Calculated properties

When AuSr₂LiO₄ in P4/mmm, #123 (-1% isotropic strain within the (001) plane) is calculated with mBJ, the hole eff. mass (directional harmonic avg.) is 1.500 m_0.